DFT results

Compound, Symmetry, Functional, Result
monoclinic CuGa2Y2, "C2/m, no. 12", DFT-r2SCAN, ε2 at 0.5 eV excluding the intraband (Drude) term 47; ε2 at 0.75 eV excluding the intraband (Drude) term 45; ε2 at 1 eV excluding the intraband (Drude) term 37; ε2 at 1.25 eV excluding the intraband (Drude) term 29; ε2 at 1.5 eV excluding the intraband (Drude) term 21; ε2 at 2 eV excluding the intraband (Drude) term 12
orthorhombic AuCa4N2, "Cmcm, no. 63", DFT-r2SCAN, ε2 at 0.5 eV excluding the intraband (Drude) term 13; ε2 at 0.75 eV excluding the intraband (Drude) term 3.7; ε2 at 1 eV excluding the intraband (Drude) term 2.5; ε2 at 1.25 eV excluding the intraband (Drude) term 1.5; ε2 at 1.5 eV excluding the intraband (Drude) term 2.8; ε2 at 2 eV excluding the intraband (Drude) term 6.2
tetragonal InIr2SiSr2, "P4mm, no. 99", DFT-r2SCAN, ε2 at 0.5 eV excluding the intraband (Drude) term 3.1; ε2 at 0.75 eV excluding the intraband (Drude) term 2.9; ε2 at 1 eV excluding the intraband (Drude) term 11; ε2 at 1.25 eV excluding the intraband (Drude) term 28; ε2 at 1.5 eV excluding the intraband (Drude) term 26; ε2 at 2 eV excluding the intraband (Drude) term 14
rhombohedral Cu2MgPdSc4, "R-3m, no. 166", DFT-r2SCAN, ε2 at 3 eV excluding the intraband (Drude) term 8.3; ε2 at 5 eV excluding the intraband (Drude) term 7.7